Calculated properties

When RuCuZn2 [Fm-3m] is calculated with DFT-LDA, the conventional cell volume (16 atoms) is 195.0 Å³.